DFT results

formula & symmetry & functional & result \\
\hline
Bi$_2$Hf$_4$N$_3$ & P$\bar{3}$m1, #164 & r²SCAN & cell volume 154.4 Å³; number of atoms in the cell 9 \\
CuMoFe$_2$Pt$_4$ & P4/mmm, #123 & EAM (force field) & volume of the unit cell 108.4 Å³; number of atoms in the cell 8 \\